Computed values

Crystal	Case	Functional	Ionization energy [eV]
BaS	(110) film, about 11 Å thick, with Pb for the outermost Ba	PW91	5.23